First-principles data

LaRh₃Bi₂ intermetallic in P2₁/m, monoclinic / r2SCAN meta-GGA / unscreened Drude plasma energy 3.63 eV / minimum Drude plasma frequency over polarization directions 2.37 eV / lowest-energy plasmon 11.60 eV / −ε′/ε″ (633 nm) 0.05 / absorptance averaged over the solar spectrum in the opaque limit 46 % / VLT (10 nm film) 34 %
cubic Laves phase NpIr₂ / r2SCAN meta-GGA / unscreened Drude plasma energy 3.70 eV / lowest-energy plasmon 14.58 eV / −ε′/ε″ (633 nm) 0.21 / absorptance averaged over the solar spectrum in the opaque limit 35 % / VLT (10 nm film) 14 % / average interband dielectric loss factor ε″ over the 800–2500 nm band 58